With r2SCAN, we obtain for Sc2Ni2Ga (C2/c) a bulk modulus of 117 GPa.
Calculations on CaFeP2O7 (P-1) with r2SCAN+U yield an elastic constant (C24) of -2.5 GPa, an elastic constant (C25) of 20.5 GPa, an elastic constant (C26) of 31.4 GPa, an elastic constant (C34) of 2.6 GPa, an elastic constant (C35) of -5.5 GPa and an elastic constant (C36) of -4.1 GPa.
With r2SCAN, we obtain for a neutral B vacancy (VB) (site 2 of 3) in Ta₂NbMoB₄ (Amm2) (periodic cell with 24 atoms) a density of states within about 0.4 eV of the Fermi level of 0.229 states/eV per atom.
With r2SCAN, we obtain for Ba₂YOsO₆ (Fm3̄m) a field gradient Vzz (Ba) of 0.145 ×10²¹ V/m², a field gradient's asymmetry (Ba) of 0.00, a quadrupole coupling size (Ba) of 0.826 MHz, a highest NQR line (Ba) of 0.413 MHz, a field gradient Vzz (Y) of -0.25 ×10²¹ V/m² and a field gradient's asymmetry (Y) of 0.00.